| compound | symmetry | theory | total spin moment [μB/formula unit] |
|---|---|---|---|
| Cu$_{3}$Ga$_{3}$In$_{2}$P$_{2}$S$_{6}$ | I$\bar{4}$3m | r2SCAN+rVV10 | 0.00 |
| Li$_{12}$Ca$_{2}$La$_{2}$Te$_{3}$ (lithium calcium lanthanum telluride) | P4/nmm | r²SCAN | 0.00 |